According to r2SCAN-L, MoNiSi2 in P4/nmm, No. 129 has a cell volume (Z = 2) of 104.6 Å³.
At the r²SCAN level, YNi6Ge4 in P-6m2 shows a cell volume of 148.1 Å³, a number of formula units Z of 1 and a volume per atom of 13.46 Å³.
According to r²SCAN, PaCo3B2 in P6/mmm, No. 191 has a cell volume of 64.74 Å³, a number of formula units Z of 1 and a volume per atom of 10.79 Å³.
At the PBEsol level, Hf6NiSe2 in P-62m, No. 189 shows a cell volume of 164.2 Å³ and a number of atoms in the cell of 9.
At the PBE+D3(BJ) level, gallium arsenide shows a cell volume of 183.2 Å³ and a number of formula units Z of 4.
At the PBEsol level, tetragonal perovskite SrNbO3 in I4/mcm, No. 140 shows a cell volume of 257.9 Å³, a number of atoms in the cell of 20 and a volume per atom of 12.90 Å³.
According to r²SCAN, Pd2InAl2 in C2/m, No. 12 has a cell volume of 174.3 Å³, a number of formula units Z of 2 and a volume per atom of 17.43 Å³.
According to PET-OMat-S (machine-learned potential), TaNi6Si4 in P-6m2, No. 187 has a cell volume (11 atoms) of 131.9 Å³.
At the r2SCAN+rVV10 level, NaCd2Cl5 in Cmcm, No. 63 shows a cell volume (32 atoms) of 857.0 Å³.
At the r2SCAN-L level, Cd5ZnSe4Te2 in P3m1, No. 156 shows a cell volume (Z = 1) of 362.6 Å³ and a volume per atom of 30.22 Å³.
According to PET-OMAD-S (machine-learned potential), Cd2HgS3 in P3m1 has a cell volume (6 atoms) of 149.6 Å³.
According to BLYP, Ti3Rh2Cu2Al in Pmm2 has a cell volume of 124.3 Å³ and a number of formula units Z of 1.
According to r²SCAN, Sr3Sc3In2C2 in P-4m2, No. 115 has a cell volume (Z = 1) of 246.7 Å³.
According to PET-MAD-S 1.6+D3(BJ) (machine-learned potential), In2AlBP4 in Cm, No. 8 has a cell volume (Z = 2) of 324.4 Å³.
At the r²SCAN level, GaRhCl6 in C2/c, No. 15 shows a cell volume (32 atoms) of 737.6 Å³.
At the r²SCAN level, silver tetracyanoborate in P-43m, No. 215 shows a cell volume of 189.5 Å³ and a number of formula units Z of 1.